First-principles data

[r2SCAN meta-GGA] Ca2Ir2GaAl (Ibam, no. 72): volume-normalized absorption cross section of a small nanosphere in water (400–700 nm) = 17 μm²/μm³, volume-normalized absorption cross section of a small nanosphere in water (700–1350 nm) = 4.3 μm²/μm³
[DFT (PBEsol)] Ti3NbCo2 (P4/mmm): K0 = 175 GPa